Calculated properties

Br₆CsPbRu (No. 5) by r2SCAN+rVV10 -> total magnetic moment 1.00 μB per formula unit
Ba2NiUO6 (Fm-3m) by r2SCAN (remark: the magnetic order is undecided) -> total magnetic moment 0.00 μB per formula unit
BaMo₂O₆ (No. 2) by r2SCAN -> total magnetic moment 0.00 μB per formula unit
HfPS₄Zr₂ (No. 166) by r2SCAN -> total magnetic moment 0.00 μB per formula unit